DFT results

r2SCAN meta-GGA predicts that Ga₂LaYZn₂ in P-3m1 has a unit cell volume (Z = 1) of 129.9 Å³ and a volume per atom of 21.65 Å³. HSE06 hybrid DFT gives AlCu₃Ga₂O₆ in C2/m a cell volume (24 atoms) of 255.4 Å³. PBE+D3(BJ) predicts that ordered InP₀.₂As₀.₈ in I-4 has a cell volume of 558.9 Å³ and a number of atoms in the cell of 20. optB88-vdW predicts that tetragonal rutile stannic oxide has a unit cell volume (Z = 2) of 76.49 Å³. PET-OMat-S (machine-learned potential) predicts that Al₂AsSb in P-4m2 has a volume of the conventional unit cell of 107.1 Å³ and a number of formula units Z of 1. PET-OMAD-S+D3(BJ) (machine-learned potential) gives As₄BIn₅P₂ in P1 a unit cell volume of 293.2 Å³ and a number of formula units Z of 1. MS2 predicts that calcium monoselenide (CaSe) in Fm-3m has a unit cell volume of 209.4 Å³ and a number of formula units Z of 4. SevenNet-l3i5 (machine-learned potential) gives O₂PbSeTi in P4/mmm a unit cell volume of 83.58 Å³ and a number of formula units Z of 1. r2SCAN meta-GGA predicts that AlCuGe₂N₄ in Pc has a unit cell volume of 174.9 Å³, a number of atoms in the cell of 16 and a volume per atom of 10.93 Å³. SevenNet-0 (machine-learned potential) gives rock salt silver(I) iodide a volume of the unit cell of 234.4 Å³, a number of formula units Z of 4 and a volume per atom of 29.31 Å³. r2SCAN meta-GGA predicts that KRhS₂ in R-3m has a volume of the unit cell (hexagonal axes) of 239.4 Å³ and a number of atoms in the cell of 12. DFT (PBE) predicts that B3 aluminium arsenide has a unit-cell volume of 188.0 Å³ and a number of atoms in the cell of 8. r²SCAN+rVV10 predicts that AlC₂CsN₄ in I-42d has a cell volume (Z = 4) of 653.4 Å³. DFT (PBEsol) gives ordered LaAl₀.₅Ga₀.₅ in Cmcm a unit cell volume of 395.7 Å³, a number of atoms in the cell of 16 and a volume per atom of 24.73 Å³. PET-OMAD-S (machine-learned potential) predicts that AgBrInP in P2/m has a cell volume (12 atoms) of 260.3 Å³ and a volume per atom of 21.69 Å³. DFT (PBEsol) predicts that indium orthoniobate (InNbO₄) in P2₁/c has a conventional cell volume (Z = 2) of 147.4 Å³ and a volume per atom of 12.28 Å³. DFT (PBEsol) predicts that ordered Sc₀.₅In₀.₅N in Pm has a volume of the conventional unit cell (12 atoms) of 142.7 Å³. DFT (PBE) gives Ag₂Bi₂Sr in P4/nmm a cell volume (10 atoms) of 291.3 Å³ and a volume per atom of 29.13 Å³. r2SCAN meta-GGA predicts that Fe₂Pd₂Rh in C2/m has a volume of the unit cell (10 atoms) of 138.5 Å³ and a volume per atom of 13.85 Å³. HSE06 hybrid DFT predicts that AlCuNiZr in F-43m has a volume of the conventional unit cell (Z = 4) of 232.5 Å³. r²SCAN+U gives CCsNpO₅ in P6₃/mmc a unit cell volume of 277.1 Å³, a number of atoms in the cell of 16 and a volume per atom of 17.32 Å³. DFT (PBE) gives Ge4S3Se5 in C2 a cell volume V (24 atoms) of 670.1 Å³. HSE06+D3 gives HfSSe₉Sn₄ in Cm a cell volume V of 788.6 Å³ and a number of atoms in the cell of 30. r2SCAN meta-GGA predicts that AgBaSi₃ in I4mm has a unit-cell volume (10 atoms) of 210.2 Å³.